First-principles data

At the r2SCAN level, Ba3CaRhO6 in R-3c shows an effective density of states at the valence band edge at 300 K of 2.4e+20 per cm³, a spacing between the uppermost valence band and the next one of like spin of 0.02 eV and a depth of the opposite-spin valence-band top below the VBM of 0.16 eV.

According to r2SCAN, ThCr2Si2-type BaRh2As2 in I4/mmm has a direction-averaged coefficient of linear thermal expansion (CLTE) at 300 K of 13.6 ppm/K, a full-QHA average linear expansion coefficient α at 300 K of 15.3 ppm/K, an average Gruneisen parameter at 300 K of 1.69, a thermal pressure slope α$_V$·K$_T$ at 300 K of 3.2 MPa/K and a zero-point volume expansion of 0.38 % of volume.

According to r2SCAN+U, Ni3PdO6 in R3 (remark: without LO-TO splitting) has a highest Γ-point phonon frequency of 618 cm-1.

According to r2SCAN+rVV10 with HSE06 band edges, $\mathrm{Al_{i}}$ in AlSr$_3$As$_3$ in Cmce (in the growth environment that most promotes this defect) has a formation energy with the Fermi level at midgap of 1.84 eV.